Computed values

- SbAs₅S₃Se₆ (Cm, No. 8), -1.5% uniaxial deformation along [100]: rev-vdW-DF2 E_strain 1.505 meV atom⁻¹, axial stress under uniaxial loading (tensile positive) -1.366 GPa
- CrGeTe₄ (Imma, No. 74): r2SCAN+rVV10 closest Cr–Te contact distance 2.69 Å, closest Ge–Te contact distance 2.79 Å
- barium copper bromide BaCuBr₃ (P2₁/c, No. 14): r2SCAN+rVV10 m_h* (7° from c) 13 m₀, hole effective mass along the b axis 15 m₀, effective mass of holes at 7° to the bc-plane normal 26 m₀
- CaPt2Au3 (P6/mmm): DFT-r2SCAN PDOS(E_F) of calcium 3d orbitals per eV per atom of Ca 0.13, PDOS(E_F) of platinum 5d orbitals per eV per atom of Pt 0.32, PDOS(E_F) of gold 5d orbitals per eV per atom of Au 0.10
- intermetallic Hf₃RuCu₂ (P4/mmm, No. 123): DFT-r2SCAN log-log slope of magnetic moment versus volume 0.56, modulus of hydrostatic compression 158 GPa
- GeSi₅C₂ (Pmm2, No. 25), +2.4% uniaxial deformation along [100]: GFN1-xTB (tight binding) (remark: without LO-TO splitting) ω_max(Γ) 541 cm^-1
- intermetallic Mg₄GaSn₂ (I4/mmm, No. 139): DFT-r2SCAN unscreened intraband plasma energy 4.62 eV, minimum Drude plasma frequency over polarization directions 3.43 eV, energy of the lowest-lying plasmon 12.65 eV, −ε′/ε″ (633 nm) 0.37, solar absorptance of an opaque sample 30 %, daylight transmittance of a 10 nm film 15 %
- Co₂YBGe (I4mm, No. 107), (100)-oriented surface, 7.4 Å thick film: DFT-r2SCAN DOS within ~0.2 eV of E_F 0.450 states/eV per atom
- niobium cobalt boride NbCo₂B (P2₁/c, No. 14): DFT-r2SCAN total magnetic moment per atom 0.00 μB/atom
- Ir(110)/1L MoTe₂ contact: r2SCAN+rVV10 with HSE06 band edges (remark: this method failed a lab check: a barrier's change between two contacts, against spectra) n-type barrier height 0.752 eV, p-type barrier height 0.624 eV
- barium cobalt nitride BaCoN₃ (C2/m, No. 12), (001)-oriented surface, terminated by N over N and Ba: DFT-r2SCAN γ_surf 0.35 J m⁻²
- lithium lanthanum phosphide Li₃LaP₂ (P-3m1, No. 164): DFT-r2SCAN closest Li–P contact distance 2.54 Å, nearest-neighbour Li–Li distance 2.62 Å, closest La–P contact distance 3.04 Å
- Sr2Rh5Sn4 (Fmmm): DFT-r2SCAN formation energy per atom -0.60 eV atom⁻¹
- FeCuBr₂I₂ (P1, No. 1), +2% equibiaxial strain in (010): r2SCAN+rVV10 (remark: doubtful: it relaxed to a cell whose proportions differ from the given one's by over 8%) volume 31.9 Å³/atom
- lanthanum yttrium gallium carbide La₂YGaC (P4/mmm, No. 123): DFT-r2SCAN formation energy per atom -0.40 eV atom⁻¹
- Mn2ZnC (P63/mmc): DFT-r2SCAN DOS within ~0.4 eV of E_F 0.382 states/eV per atom, spin polarisation in the vicinity of the Fermi level -37.12 %, highest spin moment of any atom 2.568 μ_B